{"compound": "Ga2GeSe", "space_group": "I-42d, tetragonal", "system": "F_Se defect", "method": "hybrid DFT (HSE06)", "remark": "further charges may be stable", "transition level (+1/−1) above Ev [eV]": 0.67, "transition level (+1/−1) below Ec [eV]": 0.53}
{"compound": "Na3DyCl6", "space_group": "P2_1/c, monoclinic", "system": "Cl_i defect, in the growth limit that most favours this defect", "method": "r2SCAN+rVV10 with HSE06 band edges", "remark": "further charges may be stable", "formation energy with the Fermi level at midgap [eV]": 0.51}
{"compound": "BaRhAl6", "space_group": "P4/mmm, tetragonal", "method": "DFT-PBEsol", "enthalpy of formation [eV atom⁻¹]": -0.41}
{"compound": "Sc2Ni2Zn", "space_group": "C2/c, monoclinic", "method": "DFT (r2SCAN)", "DOS(EF) [per eV per atom]": 0.64}
{"compound": "Cu2CdSnTe4", "space_group": "I-42m, tetragonal", "system": "V_Te^0 defect, Te-rich regime", "method": "r2SCAN+rVV10", "defect formation enthalpy ΔHf [eV]": 1.86}
{"compound": "Mg3Pd12Al", "space_group": "P4/mmm, tetragonal", "method": "DFT (r2SCAN)", "R at λ = 450 nm [%]": 60, "R at λ = 550 nm [%]": 60, "R at λ = 633 nm [%]": 59, "R at λ = 650 nm [%]": 59}
{"compound": "Cs3Nb2Br9", "space_group": "P6_3/mmc, hexagonal", "method": "r2SCAN+rVV10", "remark": "without LO-TO splitting", "maximum zone-center phonon frequency (no LO-TO splitting) [cm⁻¹]": 284}
{"compound": "LaNiP", "space_group": "P6_3/mmc, hexagonal", "system": "Se_P defect, substituted fraction x = 1/12", "method": "DFT-PBEsol", "substitution energy [eV]": -0.09}
{"compound": "KCu2Mg2V3O12", "space_group": "C2/c, monoclinic", "method": "DFT (r2SCAN)", "ΔE_hull [meV per atom]": 17, "cohesive energy Ec [eV atom⁻¹]": 5.32, "volumetric mass density [g/cm³]": 3.80}
{"compound": "YLuN2", "space_group": "P-3m1", "system": "+1.2% biaxial strain in the (0001) plane", "method": "hybrid DFT (HSE06)", "theoretical energy gap [eV]": 0.99}
{"compound": "wurtzite-stannite Cu2MnSiS4", "method": "DFT (r2SCAN)", "ΔE_hull [meV per atom]": 0.0, "cohesive energy Ec [eV atom⁻¹]": 4.15, "volumetric mass density [g/cm³]": 3.82, "experimental value": "density 3.8 g/cm³ (orthorhombic)"}
{"compound": "Ca2GaRhO6", "space_group": "P2_1/c, monoclinic", "method": "DFT (r2SCAN)", "modulus of rigidity (G) [GPa]": 77.8, "E-modulus [GPa]": 203, "Poisson coefficient": 0.31, "volumetric mass density [g/cm³]": 5.22, "bulk modulus (K) [GPa]": 177, "A^U": 0.10}
{"compound": "Tl2GaVCl6", "space_group": "P-1, triclinic", "method": "r2SCAN+U+rVV10 shifted to the HSE06 gap", "n(589 nm) at 37° from the b axis": 2.20, "n(589 nm) at 54° from the b axis": 2.40, "refractive index at 589 nm in a direction 26° from the a axis": 2.48}
{"compound": "TaAu5", "space_group": "C2/m, monoclinic", "system": "pressurized to 6 GPa", "method": "DFT-PBEsol", "lowest zone-center optical phonon frequency (negative if imaginary) [cm⁻¹]": 50.63}
{"compound": "ordered Si0.4Ge0.6", "space_group": "R-3m, rhombohedral", "method": "DFT (r2SCAN)", "lowest zone-center optical phonon frequency (negative if imaginary) [cm⁻¹]": 55.65, "directionally averaged lattice thermal conductivity κL at 300 K [W m-1 K-1]": 42.57, "basal-plane (⊥ c) lattice thermal conductivity at T = 300 K [W m-1 K-1]": 50.61, "lattice contribution to the c-axis thermal conductivity at 300 K [W m-1 K-1]": 26.49, "κl,avg (300 K, no isotope scattering) [W m-1 K-1]": 47.85}
{"compound": "CaCuScTe3", "space_group": "Pnma", "method": "r2SCAN+rVV10", "Vzz(Ca) [×10²¹ V/m²]": -0.85, "Ca quadrupolar asymmetry parameter ηQ": 0.05, "abs(CQ) for Ca [MHz]": 0.842, "max. NQR freq. (Ca) [MHz]": 0.180, "Vzz(Cu) [×10²¹ V/m²]": -0.69, "Cu quadrupolar asymmetry parameter ηQ": 0.40}